Calculated properties

Calculations on Ag<sub>3</sub>HfBr<sub>2</sub>F<sub>6</sub> (space group C2/m, #12) with r²SCAN yield an energy above hull of 45 meV/atom, a cohesive energy of 4.06 eV/atom, a states at Fermi level of 0.36 per eV per atom, an unenhanced Sommerfeld coefficient of 10.2 mJ/(mol K²), a density of 5.86 g/cm³ and a formation energy with spin-orbit coupling of -2.149 eV/atom.